DFT results

Mn2AlIn in P4/mmm / HSE06 hybrid DFT / volume of the unit cell 72.72 Å³ / number of formula units Z 1
La2BiI5 in C2/m / r²SCAN+D4 / unit-cell volume (Z = 4) 1283 Å³